DFT results

[r2SCAN+rVV10 with HSE06 band edges] InGaS3 (space group Cmc21, no. 36), indium vacancy (V_In) (remark: further charges may be stable): no. of unpaired electrons for defect charge +3 = 0.00, no. of unpaired electrons for defect charge +2 = 1, no. of unpaired electrons for defect charge +1 = 0.00, no. of unpaired electrons for defect charge -1 = 0.00, no. of unpaired electrons for defect charge -2 = 1, no. of unpaired electrons for defect charge -3 = 0.00
[r2SCAN+rVV10 with HSE06 band edges] PtP2S6 (space group C2, no. 5), oxygen dopant on a sulfur site (O_S), Wyckoff 4c, x = 0.24, y = -0.0, z = 0.76: no. of unpaired electrons for defect charge 0 = 0.00, no. of unpaired electrons for defect charge -1 = 1
[r2SCAN with HSE06 band edges] high-temperature La2WO6, niobium dopant on a tungsten site (Nb_W), on the 4b lattice site at 0.17, 0.73, 0.99 (remark: further charges may be stable): no. of unpaired electrons for defect charge +1 = 0.00, no. of unpaired electrons for defect charge 0 = 1, no. of unpaired electrons for defect charge -1 = 0.00
[r2SCAN with HSE06 band edges] Sr2TiO(PO4)2 (space group Cc, no. 9), oxygen vacancy (V_O), at (0.0, 0.21, 0.0), Wyckoff 4a (remark: further charges may be stable): no. of unpaired electrons for defect charge +2 = 0.00, no. of unpaired electrons for defect charge +1 = 1